{"formula": "Ca3Mg2Pt3", "sg": "P63/mcm", "xc": "DFT (r2SCAN)", "mean Bader charge (Ca) [e]": 1.30, "mean Bader charge (Mg) [e]": 1.52, "mean Bader charge (Pt) [e]": -2.31}
{"formula": "Sn4RhNi3Ca2", "sg": "P-4m2", "xc": "DFT (r2SCAN)", "mean Bader charge (Ca) [e]": 1.42, "mean Bader charge (Ni) [e]": -0.59, "mean Bader charge (Rh) [e]": -0.88, "mean Bader charge (Sn) [e]": -0.05}
{"formula": "Na2BaCeSe4", "sg": "P2/m", "xc": "r2SCAN+rVV10", "mean Bader charge (Na) [e]": 0.86, "mean Bader charge (Ba) [e]": 1.40, "mean Bader charge (Ce) [e]": 1.87, "mean Bader charge (Se) [e]": -1.25}
{"formula": "AuCuTeSe3", "sg": "P21/m", "xc": "DFT (r2SCAN)", "mean Bader charge (Cu) [e]": 0.38, "mean Bader charge (Au) [e]": -0.05, "mean Bader charge (Te) [e]": 0.03, "mean Bader charge (Se) [e]": -0.12}
{"formula": "La3Zn3Al", "sg": "C2/m", "xc": "DFT (r2SCAN)", "mean Bader charge (La) [e]": 1.14, "mean Bader charge (Zn) [e]": -1.08, "mean Bader charge (Al) [e]": -0.18}
{"formula": "Pt3Co3Hf2", "sg": "Pmmm", "xc": "DFT (r2SCAN)", "mean Bader charge (Hf) [e]": 1.78, "mean Bader charge (Co) [e]": -0.09, "mean Bader charge (Pt) [e]": -1.10}
{"formula": "HoPt4In", "sg": "F-43m", "xc": "DFT (r2SCAN)", "mean Bader charge (Ho) [e]": 1.78, "mean Bader charge (Pt) [e]": -0.62, "mean Bader charge (In) [e]": 0.70}
{"formula": "Bi2InAu4Sb", "sg": "I4/mmm", "xc": "r2SCAN+rVV10", "mean Bader charge (Au) [e]": -0.63, "mean Bader charge (In) [e]": 0.76, "mean Bader charge (Bi) [e]": 0.64, "mean Bader charge (Sb) [e]": 0.48}
{"formula": "In5Te6", "sg": "C2/m", "xc": "r2SCAN+rVV10", "mean Bader charge (In) [e]": 0.76, "mean Bader charge (Te) [e]": -0.64}
{"formula": "Na2TeBr6", "sg": "R-3", "xc": "r2SCAN+rVV10", "mean Bader charge (Na) [e]": 0.87, "mean Bader charge (Te) [e]": 1.42, "mean Bader charge (Br) [e]": -0.53}
{"formula": "Ti4RhZn", "sg": "P4/mmm", "xc": "DFT (r2SCAN)", "mean Bader charge (Rh) [e]": -1.64, "mean Bader charge (Zn) [e]": -1.10}
{"formula": "In4Pt2La5", "sg": "Pbam", "xc": "DFT (r2SCAN)", "mean Bader charge (La) [e]": 1.33, "mean Bader charge (Pt) [e]": -1.65, "mean Bader charge (In) [e]": -0.83}
{"formula": "MgZr4Zn5", "sg": "P4/mmm", "xc": "DFT (r2SCAN)", "mean Bader charge (Mg) [e]": 1.54, "mean Bader charge (Zr) [e]": 1.09, "mean Bader charge (Zn) [e]": -1.18}
{"formula": "Ir4MgCa", "sg": "F-43m", "xc": "DFT (r2SCAN)", "mean Bader charge (Ca) [e]": 1.37, "mean Bader charge (Mg) [e]": 1.65, "mean Bader charge (Ir) [e]": -0.76}
{"formula": "ReAgCl4", "sg": "P-1", "xc": "r2SCAN+rVV10", "mean Bader charge (Ag) [e]": 0.64, "mean Bader charge (Re) [e]": 1.35, "mean Bader charge (Cl) [e]": -0.50}
{"formula": "IrSe2Br12", "sg": "C2/m", "xc": "r2SCAN+rVV10", "mean Bader charge (Ir) [e]": 0.83, "mean Bader charge (Se) [e]": 0.84, "mean Bader charge (Br) [e]": -0.21}
{"formula": "Li3Mn3VS8", "sg": "R-3m", "xc": "DFT (r2SCAN)", "mean Bader charge (Li) [e]": 0.90, "mean Bader charge (Mn) [e]": 1.36, "mean Bader charge (V) [e]": 1.60, "mean Bader charge (S) [e]": -1.05}
{"formula": "Ru4TiSr10O20", "sg": "I4/mmm", "xc": "DFT (r2SCAN)", "mean Bader charge (Sr) [e]": 1.60, "mean Bader charge (Ti) [e]": 2.32, "mean Bader charge (Ru) [e]": 1.83, "mean Bader charge (O) [e]": -1.28}
{"formula": "ZrSc4N4", "sg": "I4/m", "xc": "DFT (r2SCAN)", "mean Bader charge (Sc) [e]": 1.71, "mean Bader charge (Zr) [e]": 1.02, "mean Bader charge (N) [e]": -1.96}
{"formula": "Cu6CaSb4", "sg": "P-6", "xc": "DFT (r2SCAN)", "mean Bader charge (Ca) [e]": 1.40, "mean Bader charge (Cu) [e]": -0.04, "mean Bader charge (Sb) [e]": -0.28}
{"formula": "LaCuAl", "sg": "P21/c", "xc": "DFT (r2SCAN)", "mean Bader charge (La) [e]": 1.27, "mean Bader charge (Cu) [e]": -1.60, "mean Bader charge (Al) [e]": 0.32}
{"formula": "Sr8AsP3Br4", "sg": "R-3m", "xc": "r2SCAN+rVV10", "mean Bader charge (Sr) [e]": 1.46, "mean Bader charge (As) [e]": -2.01, "mean Bader charge (P) [e]": -2.04, "mean Bader charge (Br) [e]": -0.88}
{"formula": "GdS", "sg": "Fm-3m", "xc": "DFT (r2SCAN)", "mean Bader charge (Gd) [e]": 1.61, "mean Bader charge (S) [e]": -1.61}
{"formula": "Hf2ZrCo", "sg": "P4/mmm", "xc": "DFT (r2SCAN)", "mean Bader charge (Hf) [e]": 0.55, "mean Bader charge (Zr) [e]": 0.33, "mean Bader charge (Co) [e]": -1.43}